titanium orthosilicate (TiSiO4) (I-4m2, no. 119), +1.2% uniaxial strain along [110] | PBEsol (remark: without LO-TO splitting) | top zone-centre optical mode: 790 cm-1
Dy4Tl3 (R-3) | PBE (remark: 4f moments left out) | magnetic moment: 0.00 μB per atom
BaSr2Au2Sb2 (Immm, no. 71) | PBE | ρ: 7.01 g/cc | decomposition energy ΔE_d (compound minus competing phases): 22 meV atom⁻¹ | cohesive energy: 3.29 eV atom⁻¹ | density of states at the Fermi level: 0.16 per eV per atom
Co7PtPd6 (P4/mmm, no. 123), at 4 GPa | WC | average DOS within approximately ±0.4 eV of the Fermi level: 1.190 states/eV per atom | near-E_F spin polarization: -69.61 % | largest atomic spin magnetic moment: 1.889 μB